{"formula": "Bi2 In1 Pt7 Sn2", "sg": "I4/mmm, #139", "xc": "r2SCAN", "calculated Eg [eV]": 0.00}